Calculated properties

W$_{2}$PrRbO$_{8}$ (space group C2/c, #15)
functional: HSE06
remark: 4f levels left out
calculated E$_{gap}$: 5.32 eV

Ga$_{3}$RbBr$_{8}$ (space group C2/m, #12)
functional: r2SCAN+rVV10
ΔE$_{hull}$: 48 meV per atom
E$_{coh}$ per atom: 2.87 eV/atom
mass density: 3.68 g/cc